Ba₂AgPS [P6₃/mmc] by BEEF-vdW => mass per unit volume 4.99 g cm⁻³
LiNbF₆ (lithium hexafluoroniobate) [R3̄] by DFT-r2SCAN => magnetic moment per atom 0.00 μ_B/atom
W₄MoC₅ [P6̄m2], compare: mixture by DFT-PBE => DFT-PBE atomic volume 10.50 Å^3/atom, PBE formation energy -0.140 eV per atom
YNi₄In [F4̄3m], (111) slab, no spin by r2SCAN+rVV10 => surface formation energy 2.05 J m-2
AgHg₂AsO₄ [Pbam] by DFT-r2SCAN => heat of formation -0.83 eV per atom
Mn₂Pd₄ZnGa [Cmmm] by DFT-PBE => mass per unit volume 9.46 g cm⁻³, E_hull (compound itself excluded from the hull) 27 meV per atom, E_coh per atom 3.72 eV per atom, D(EF) 0.31 per eV per atom
NaBF₄ (sodium fluoroborate) [I4₁/a] by DFT-r2SCAN => ε∞ 1.82, lowest optical phonon frequency 102 cm^-1, highest Γ-point phonon frequency including LO–TO splitting 1174 cm^-1, Na vibrational wavenumber (in phase with its own images) 154 cm^-1
CsAgZnTe₂ [P2₁/c], temperature: 300 by Boltzmann equation in r2SCAN+rVV10 => direction-averaged lattice contribution to the thermal conductivity at 300 K from Boltzmann transport theory at the r2SCAN level 0.47 W/m-K, lattice thermal conductivity along the least conductive direction at 300 K (BTE, r2SCAN) 0.42 W/m-K, ratio of maximum to minimum directional lattice thermal conductivity at 300 K from the Boltzmann transport equation with the r2SCAN functional 1.26, r2SCAN+vdW average phonon linewidth-to-frequency ratio at 300 K 5.0 %, coherence fraction κC/(κP + κC) at 300 K in vdW-corrected r2SCAN 35 %